Cd3SSe2 in P-3m1, No. 164; MACE-MPA-0 (machine-learned potential); unit cell volume 136.3 Å³; number of formula units Z 1; volume per atom 22.72 Å³
Cu8B24S13 in P1; r2SCANh; unit cell volume 557.1 Å³; number of atoms in the cell 45; volume per atom 12.38 Å³
Ba3ZnGa2 in Cmmm; r2SCAN; unit cell volume (Z = 2) 406.4 Å³
ScInO3 in R-3, No. 148; r2SCAN; unit cell volume (hexagonal axes) 366.3 Å³; number of formula units Z 6